Crystal & Symmetry & System & Functional & Result \\
\hline
ZrAs$_{8}$O$_{18}$ & C2/c & - & r2SCAN shifted to the HSE06 gap & long-wavelength refractive index 1.87; high-frequency dielectric constant 3.49; refractive index at a wavelength of 589 nm 1.90; optical anisotropy Δn in the long-wavelength limit 0.052; 589 nm birefringence 0.057; Abbe number 37 \\
Ba$_{2}$Ag$_{2}$Zn & C2/m & - & r2SCAN meta-GGA & shear modulus of elasticity 10.5 GPa; E-modulus 27.8 GPa; Poisson's ratio 0.33; mass per unit volume 5.77 g/cm3; modulus of hydrostatic compression 26.1 GPa; universal anisotropy factor A$_{U}$ 0.17 \\
FrAmNb$_{2}$O$_{7}$ & Pmc2$_{1}$ & - & r2SCAN meta-GGA & theoretical smallest direct gap 0.74 eV; theoretical band-gap energy (incl. SOC) 0.48 eV \\
Pd$_{5}$SbSe$_{2}$ & I4/mmm & - & r2SCAN+rVV10 & EFG tensor eigenvalue V$_{zz}$ for Sb 1.90 ×10²¹ V/m²; antimony electric field gradient (EFG) asymmetry parameter 0.00; magnitude of C$_{Q}$(Sb) 25.0 MHz; frequency of the uppermost Sb NQR line 7.49 MHz; EFG tensor eigenvalue V$_{zz}$ for Se 2.60 ×10²¹ V/m²; selenium electric field gradient (EFG) asymmetry parameter 0.00 \\
Mg3AgZn8 & P3m1 & neutral Mg vacancy (next to 3 Ag, 1 Mg and 12 Zn), 36-atom cell & r2SCAN meta-GGA & mean outward displacement of first-shell atoms from the defect site -0.027 Å; largest displacement of a host atom 0.111 Å \\
AgSnAsSe$_{3}$ & P2$_{1}$/m & - & r2SCAN+rVV10 & C46 -6.6 GPa \\
B3 AlP & - & +0.5% biaxial strain in the (110) plane & GFN1-xTB (tight binding) & atomic volume 21.7 Å3/atom \\
BaGaSnH & P3m1 & Sn vacancy, in equilibrium with the phases into which the crystal would decompose & r2SCAN with HSE06 band edges & ΔE$_{f}$(q = +4) with the Fermi energy at the VBM 2.90 eV; ΔE$_{f}$(q = +3) with the Fermi energy at the VBM 2.56 eV; ΔE$_{f}$(q = +2) with the Fermi energy at the VBM 2.06 eV; ΔE$_{f}$(q = +1) with the Fermi energy at the VBM 2.03 eV; ΔE$_{f}$(q = 0) with the Fermi energy at the VBM 2.09 eV; ΔE$_{f}$(q = -1) with the Fermi energy at the VBM 2.45 eV \\
LaRhIrP2 & P4/nmm & - & r2SCAN meta-GGA & density of states at the Fermi level with spin-orbit coupling 0.51 per eV per atom; E$_{coh}$ (SOC) 5.66 eV per atom \\
NaCu$_{2}$VS$_{4}$ & P-42m & +2.4% uniaxial strain along [110] & SevenNet-l3i5 (machine-learned potential) & atomic volume 24.9 Å3/atom \\
W$_{2}$NCl$_{8}$ & P-1 & - & r2SCAN+U+rVV10 & magnetic polarization J 0.043 T \\
Sc$_{3}$AlTe$_{6}$ & R-3 & - & SCAN+rVV10 & atomic volume 28.7 Å3/atom \\